First-principles data

With r²SCAN, we obtain for TiV5W3Ag [Cmme] (remark: the magnetic order is undecided) a net magnetic moment of 0.00 μB/atom.

With r²SCAN, we obtain for Mn3Al2Sn5Si4 [P4/mmm] a net magnetic moment of 0.00 μB/atom.